{"compound": "triclinic CdCON2H4Cl2", "space_group": "P-1, no. 2", "method": "r²SCAN+rVV10", "vibrational free energy (50 K) [meV/atom]": 169, "vibrational free energy (100 K) [meV/atom]": 166, "vibrational free energy (200 K) [meV/atom]": 155, "vibrational free energy (298 K) [meV/atom]": 138, "vibrational free energy (600 K) [meV/atom]": 59, "vibrational free energy (1000 K) [meV/atom]": -90}
{"compound": "monoclinic RbMnF4·H2O", "space_group": "C2/c, no. 15", "method": "r²SCAN+U", "vibrational free energy (50 K) [meV/atom]": 108, "vibrational free energy (100 K) [meV/atom]": 105, "vibrational free energy (200 K) [meV/atom]": 92, "vibrational free energy (298 K) [meV/atom]": 72, "vibrational free energy (600 K) [meV/atom]": -26, "vibrational free energy (1000 K) [meV/atom]": -206}